Simulation summary

DFT (r2SCAN) predicts that monoclinic KGaS$_2$O$_8$ in C2/m has a mean electron effective mass of 0.70 m_e.
HSE06 + spin-orbit coupling gives free carriers (electrons) in monoclinic NH$_4$LaS$_2$O$_8$ in P2$_1$/m a highest power factor over relaxation time (300 K) of 6.0 ×10¹⁰ W/(m K² s).